* SmRuSi (No. 129): r2SCAN meta-GGA formation energy relative to the convex hull 0.0 meV/atom, DOS(E_F) 0.72 per eV per atom, band value of the electronic specific heat coefficient 5.10 mJ/(mol K²), theoretical density 7.75 g/cm³
* V13Rh3 (No. 38): r2SCAN meta-GGA formation energy relative to the convex hull 26 meV/atom, cohesive energy per atom 5.08 eV per atom, DOS(E_F) 0.67 per eV per atom, band value of the electronic specific heat coefficient 25.1 mJ/(mol K²), theoretical density 7.63 g/cm³
* RhTi2Te4 (C2/m): r2SCAN meta-GGA formation energy relative to the convex hull 59 meV/atom, cohesive energy per atom 4.12 eV per atom, DOS(E_F) 0.47 per eV per atom, band value of the electronic specific heat coefficient 7.84 mJ/(mol K²), theoretical density 7.12 g/cm³, spin-orbit-corrected formation energy per atom -0.703 eV per atom
* CuAg4Ga2 (No. 65): r2SCAN meta-GGA formation energy relative to the convex hull 89 meV/atom, cohesive energy per atom 2.96 eV per atom, DOS(E_F) 0.29 per eV per atom, band value of the electronic specific heat coefficient 4.69 mJ/(mol K²), theoretical density 8.93 g/cm³
* Mn5Ge2 (No. 72): r2SCAN meta-GGA formation energy relative to the convex hull 0.0 meV/atom, cohesive energy per atom 3.58 eV per atom, DOS(E_F) 0.62 per eV per atom, band value of the electronic specific heat coefficient 10.29 mJ/(mol K²), theoretical density 6.84 g/cm³
* RuIr4 (I4/m): r2SCAN meta-GGA formation energy relative to the convex hull 8 meV/atom, cohesive energy per atom 6.99 eV per atom, DOS(E_F) 0.83 per eV per atom, band value of the electronic specific heat coefficient 9.85 mJ/(mol K²), theoretical density 20.56 g/cm³, spin-orbit-corrected formation energy per atom -0.039 eV per atom
* Ti5Rh6Zn (No. 71): r2SCAN meta-GGA formation energy relative to the convex hull 30 meV/atom, cohesive energy per atom 5.59 eV per atom, DOS(E_F) 0.80 per eV per atom, band value of the electronic specific heat coefficient 22.4 mJ/(mol K²), theoretical density 8.82 g/cm³
* ZrTiGa (No. 129): r2SCAN meta-GGA formation energy relative to the convex hull 0.0 meV/atom, cohesive energy per atom 4.94 eV per atom, DOS(E_F) 0.66 per eV per atom, band value of the electronic specific heat coefficient 4.65 mJ/(mol K²), theoretical density 6.18 g/cm³